First-principles data

Compound & Symmetry & Case & Functional & Remark & Result \\
\hline
CrSe$_3$ & P2$_1$/m & - & r2SCAN+rVV10 & - & 11 component of the elastic stiffness tensor in Voigt notation 36.4 GPa; 12 component of the elastic stiffness tensor in Voigt notation 9.9 GPa; 13 component of the elastic stiffness tensor in Voigt notation 18.6 GPa; 22 component of the elastic stiffness tensor in Voigt notation 123 GPa; 23 component of the elastic stiffness tensor in Voigt notation 11.8 GPa; 33 component of the elastic stiffness tensor in Voigt notation 28.5 GPa \\
chalcopyrite AgAlTe$_2$ & - & - & B3LYP, of the electrons alone, at long wavelengths & - & birefringence 0.024; refraction index 2.648 \\
Pca21 ZrO2(100) on R-3c RhF3(01-12) & - & - & r2SCAN+rVV10 & - & work of separation 2.35 J m⁻²; shortest distance across the interface 2.00 angstrom; interface dipole -0.89 eV \\
MgZr$_3$N$_4$ & I4/mmm & - & WC & doubtful: it includes the strain energy of another functional's geometry & enthalpy of formation -1.77 eV atom⁻¹ \\
rhombohedral Bi$_2$Se$_3$(0001) deposited on ε-GaSe(0001) & - & - & r2SCAN+rVV10 & - & work of separation 0.21 J m⁻²; shortest distance across the interface 3.52 angstrom; interface dipole 0.19 eV \\
Ba$_2$Ag$_2$PbBi$_2$Te$_4$ & R-3m & - & r2SCANh & - & calculated direct band gap 0.33 eV; volumetric mass density 6.69 g/cm3; energy above the lowest-energy combination of other phases 59 meV per atom \\
Y$_4$Bi$_2$PSe & P2/m & - & r2SCAN+rVV10 & - & bare intraband plasma frequency ħω_p 3.40 eV; smallest principal Drude plasma energy ħω_p 3.22 eV; lowest plasmon energy 15.62 eV; solar absorptance of an opaque sample 63 %; visible transmittance T$_{vis}$ at a film thickness of 10 nm 43 %; hyperbolic bandwidth 0.00 eV \\
Li3Ga & Fm-3m & -3.6% biaxial strain in the (110) plane & WC & - & electronic DOS in a window of about ±0.2 eV centered on the Fermi energy 0.382 states/eV per atom; mean Fermi speed 8.200 10⁵ m/s \\
ordered Ga$_{0.5}$Al$_{0.5}$N & R-3m & - & DD-r2SCANH & - & calculated band gap 4.23 eV \\
YPd5Au2 & I4/mmm & - & r²SCAN & metallic, and in good metals electrons carry most of the heat & bulk-to-shear modulus ratio 3.24; longitudinal wave speed c$_L$ 4.09 km/s; sound velocity v$_T$ (shear mode) 1.91 km/s; average speed of sound 2.15 km/s; characteristic Debye temperature Θ 251 K; minimum lattice thermal conductivity 0.67 W m⁻¹ K⁻¹ \\
BaCuGa & P-1 & - & r2SCAN+rVV10 & - & Ba-5d N(E$_F$) per eV per Ba atom 0.69; Cu-3d N(E$_F$) per eV per Cu atom 0.098; Ga-4s N(E$_F$) per eV per Ga atom 0.040; Ga-4p N(E$_F$) per eV per Ga atom 0.50 \\
AgMnScBr6 & P-31c & - & r2SCAN+U+rVV10 & - & energy above the ground-state hull 21 meV per atom; volumetric mass density 4.65 g/cm3 \\
V2Fe2Co & Cmc21 & - & r²SCAN & - & shortest Fe–Fe bond length 2.37 angstrom; distance between the nearest vanadium and cobalt atoms 2.43 angstrom; distance between the nearest vanadium and iron atoms 2.43 angstrom \\
K2MnVF6 & Fm-3m & - & r2SCAN+U & - & N$_V$ (300 K) 3.6e+21 cm⁻³; E(VB) − E(VB−1) in the spin channel of the valence-band maximum 0.00 eV; depth of the opposite-spin valence-band top below the VBM 2.08 eV \\
AgGe$_5$Te$_6$ & C2/m & - & r2SCAN+rVV10 & - & intensity reflection coefficient at 450 nm 75 %; intensity reflection coefficient at 550 nm 72 %; intensity reflection coefficient at 633 nm 70 %; intensity reflection coefficient at 650 nm 70 % \\
K$_2$UGeO$_6$ & P4$_2$/m & valence-band holes & r2SCAN + spin-orbit coupling & - & thermopower at 300 K for a doping level of 1e+18 cm⁻³ 658 μV K⁻¹; thermopower at 300 K for a doping level of 1e+19 cm⁻³ 460 μV K⁻¹; thermopower at 300 K for a doping level of 1e+20 cm⁻³ 266 μV K⁻¹; thermopower at 300 K for a doping level of 1e+21 cm⁻³ 102 μV K⁻¹ \\